First-principles data

According to DFT (r2SCAN), the (01-12) surface of B6P (R-3m) (ending in B over 2 B) has an E_surf of 2.71 J m-2. At the DFT (r2SCAN) level, In2VTi3 (No. 164) (remark: metallic, and in good metals electrons carry most of the heat) shows a Pugh ratio (K/G) of 2.18, a longitudinal wave velocity of 4.92 km/s, a transverse elastic wave velocity vt of 2.62 km/s, a Debye sound velocity vD of 2.93 km/s, a Debye temperature of 333 K and a minimum lattice thermal conductivity of 0.82 W m⁻¹ K⁻¹. According to r2SCAN+U, Ti5AmSr4O15 (No. 12) has a theoretical SOC-corrected band gap of 0.00 eV. According to r2SCAN+U, WIn6MgO12 (No. 2) has an O 2p orbital occupancy per atom of 5.0 and a band center ε_2p − E_VBM of occupied O states of -3.71 eV. According to DFT (r2SCAN), Au2PtRhBa8 (No. 10) has a N(EF) with SOC of 0.49 per eV per atom. At the r2SCAN+rVV10 level, NaRb2Cs3Cl6 (No. 12) shows a Bader volume averaged over Cs sites of 39.0 Å^3, a Bader volume averaged over Rb sites of 28.4 Å^3, a Bader volume averaged over Na sites of 10.6 Å^3 and a Bader volume averaged over Cl sites of 39.1 Å^3. At the HISS level, Sc2Sr2O5 (No. 12) shows a softest optical mode frequency at q = 0 (negative if unstable) of 104.8 1/cm. At the r2SCAN with HSE06 band edges level, a Zn_Ga center in monoclinic Ga2O3 (site multiplicity 4, Wyckoff letter i, coordinates 0.09, 0, 0.29) (remark: further charges may be stable) shows a no. of unpaired e⁻ (charge 0) of 1 and a no. of unpaired e⁻ (charge -1) of 0.00. According to HSE06+SOC, Rb2Te5 (No. 12) has an intrinsic Seebeck coefficient along the direction of highest electrical conductivity at 600 K of -687 uV/K, an intrinsic Seebeck coefficient along the direction of highest electrical conductivity at 900 K of -493 uV/K, a thermopower S at 600 K (undoped, direction of second-highest electrical conductivity) of 688 uV/K, a thermopower S at 900 K (undoped, direction of second-highest electrical conductivity) of 513 uV/K, a Seebeck coefficient α without doping (third most conductive axis, T = 600 K) of 397 uV/K and a Seebeck coefficient α without doping (third most conductive axis, T = 900 K) of 304 uV/K. According to HSE06+SOC, electrons in PbS2 (Pa-3) has a Seebeck coefficient at 600 K and a carrier concentration of 1e+18 cm⁻³ of -702 uV/K, a Seebeck coefficient at 600 K and a carrier concentration of 1e+19 cm⁻³ of -506 uV/K, a Seebeck coefficient at 600 K and a carrier concentration of 1e+20 cm⁻³ of -320 uV/K and a Seebeck coefficient at 600 K and a carrier concentration of 1e+21 cm⁻³ of -150 uV/K. At the r2SCAN with spin-orbit coupling in second variation level, MgCr3Te6 (P-31m) shows a r2SCAN m_orb at the site with the largest local moment of 0.016 μB. At the DFT (r2SCAN) level, CuPd2Ca2 (No. 71) shows a volume of 20.5 Å³/atom. According to PBE0, the (C_Si + Al_Si) complex in beta-Si3N4 (No. 176) has an E(0/−) - E_VBM of 1.74 eV, an E(−/2−) - E_VBM of 4.99 eV and an E(2−/3−) - E_VBM of 5.07 eV. According to DFT (r2SCAN), Pd13Te2 (No. 2) has a worst-axis ρ0λ of 20.1 ×10⁻¹⁶ Ω m². At the DFT (r2SCAN) level, SnPt2La (No. 166) shows a theoretical band-gap energy of 0.00 eV. At the DFT (r2SCAN) level, Cr4Ga2CN (P-3m1) shows a magnetization M of 0.00 μB per atom.